Computed values

crystal; symmetry; theory; result
Pr5Co19B6; P6/mmm; r²SCAN; "cell volume (Z = 1) 377.7 Å³; volume per atom 12.59 Å³"
WMoSe4; Amm2; rev-vdW-DF2; "cell volume V 987.7 Å³; number of formula units Z 8; volume per atom 20.58 Å³"